First-principles data

PET-MAD-S 1.6+D3(BJ) (machine-learned potential) predicts that Sb₆SSe₄Te₄ in #8 has a cell volume V (30 atoms) of 882.8 Å³.
r2SCAN+rVV10 gives BaPd₂Al₃ in #63 a volume of the unit cell of 480.5 Å³ and a number of formula units Z of 4.
r2SCAN meta-GGA gives Sr3CaSi8 in R32 a cell volume V (hexagonal axes) of 823.0 Å³ and a number of formula units Z of 3.
DFT (PBE) predicts that B2 AlCo in #221 has a unit cell volume of 23.34 Å³ and a number of formula units Z of 1.
DFT (PBEsol) predicts that TiNbNi₂Cu₂ in #164 has a cell volume V (Z = 1) of 76.08 Å³.
r2SCAN meta-GGA predicts that Sc₅As₄Se in #71 has a cell volume of 411.2 Å³, a number of atoms in the cell of 20 and a volume per atom of 20.56 Å³.
r2SCAN meta-GGA predicts that Zr₂TiNi₂Pd₂As₄ in #6 has a cell volume of 181.5 Å³ and a number of formula units Z of 1.
rev-vdW-DF2 predicts that WTi3 in Cmmm has a unit cell volume (Z = 2) of 131.0 Å³.
r2SCAN meta-GGA predicts that Mg₂Hg₂STe₃ in #25 has a cell volume of 254.1 Å³, a number of formula units Z of 1 and a volume per atom of 31.77 Å³.
r2SCAN+rVV10 gives Ca₃ThTl₂Pb₆ in #164 a unit cell volume (12 atoms) of 369.5 Å³.
DFT (PBEsol) predicts that PtAg₅ in #189 has a cell volume of 97.88 Å³ and a number of formula units Z of 1.
PET-MAD-S 1.6 (machine-learned potential) predicts that TcAuF₆ in #148 has a unit cell volume (hexagonal axes, 24 atoms) of 345.7 Å³ and a volume per atom of 14.40 Å³.